DFT results

At the PBEsol level, ZrCuSiAs-type LaZnAsO (P4/nmm) shows a conventional cell volume of 147.0 Å³ and a number of atoms in the cell of 8. According to PBEsol, TlLaNa2I6 (R3, no. 146) has a unit cell volume (hexagonal axes, 30 atoms) of 1248 Å³ and a volume per atom of 41.59 Å³. At the r2SCAN+rVV10 level, TaNi2Te2 (Pnma) shows a cell volume (Z = 4) of 395.4 Å³. At the r2SCAN level, Mo4V (R-3m, no. 166) shows a volume of the conventional unit cell (hexagonal axes, Z = 3) of 226.9 Å³ and a volume per atom of 15.13 Å³. According to PBEsol, TaRhP (Pnma) has a cell volume (12 atoms) of 166.4 Å³. At the MACE-MPA-0 (machine-learned potential) level, rhenium ditelluride (Pa-3, no. 205) shows a unit-cell volume of 278.8 Å³ and a number of atoms in the cell of 12. At the PBEsol level, TiGeO4 (Cmmm) shows a cell volume (12 atoms) of 119.1 Å³. According to r2SCAN+rVV10, PdTiZr (Amm2, no. 38) has a unit-cell volume (Z = 8) of 429.4 Å³. According to r2SCAN, Au2AgY (P4/mmm, no. 123) has a volume of the unit cell (4 atoms) of 81.49 Å³. At the MS2 level, InScLiCa (F-43m, no. 216) shows a conventional cell volume of 393.5 Å³ and a number of formula units Z of 4. According to r2SCAN, AlGaGd (P-6m2, no. 187) has a unit cell volume (Z = 1) of 65.43 Å³ and a volume per atom of 21.81 Å³. According to r2SCAN, Sn3CoY2 (Cm, no. 8) has a cell volume (12 atoms) of 279.5 Å³.